DFT results

Calculations on Ge1 La1 Sn1 in No. 63 with r²SCAN yield a 450 nm reflectance of 47 %, a 550 nm reflectance of 54 %, a 633 nm reflectance of 62 % and a 650 nm reflectance of 63 %.
Calculations on B5 Ni12 Si1 in No. 71 with r²SCAN yield a 450 nm reflectance of 54 %, a 550 nm reflectance of 58 %, a 633 nm reflectance of 61 % and a 650 nm reflectance of 61 %.
With r²SCAN, we obtain for Rh1 Sc2 Zr1 in No. 44 a 450 nm reflectance of 47 %, a 550 nm reflectance of 53 %, a 633 nm reflectance of 54 % and a 650 nm reflectance of 55 %.
With r²SCAN, we obtain for Ba1 Ga2 Ge1 Mn1 in No. 123 a 450 nm reflectance of 51 %, a 550 nm reflectance of 49 %, a 633 nm reflectance of 52 % and a 650 nm reflectance of 52 %.
With r²SCAN, we obtain for CaYAu4Zn2 in P4/mmm a 450 nm reflectance of 70 %, a 550 nm reflectance of 80 %, a 633 nm reflectance of 84 % and a 650 nm reflectance of 85 %.
With r²SCAN, we obtain for Al9 Hf1 Y2 in No. 123 a 450 nm reflectance of 57 %, a 550 nm reflectance of 57 %, a 633 nm reflectance of 54 % and a 650 nm reflectance of 53 %.
With r²SCAN, we obtain for Li3AmP2 in P-3m1 a 450 nm reflectance of 27 %, a 550 nm reflectance of 23 %, a 633 nm reflectance of 24 % and a 650 nm reflectance of 24 %.
With r²SCAN, we obtain for B8 Ga2 Y5 in No. 127 a 450 nm reflectance of 44 %, a 550 nm reflectance of 47 %, a 633 nm reflectance of 48 % and a 650 nm reflectance of 48 %.
Calculations on As2 Ca1 Ni1 Rh1 in No. 129 with r²SCAN yield a 450 nm reflectance of 41 %, a 550 nm reflectance of 53 %, a 633 nm reflectance of 53 % and a 650 nm reflectance of 52 %.
With r²SCAN, we obtain for CuAg2 in I4/mmm a 450 nm reflectance of 70 %, a 550 nm reflectance of 82 %, a 633 nm reflectance of 91 % and a 650 nm reflectance of 91 %.
With r²SCAN, we obtain for Ag2 Ga3 Mg4 in No. 12 a 450 nm reflectance of 80 %, a 550 nm reflectance of 80 %, a 633 nm reflectance of 77 % and a 650 nm reflectance of 76 %.
Calculations on Ge1 Sb1 Sc4 Te2 in No. 10 with r²SCAN yield a 450 nm reflectance of 37 %, a 550 nm reflectance of 39 %, a 633 nm reflectance of 43 % and a 650 nm reflectance of 43 %.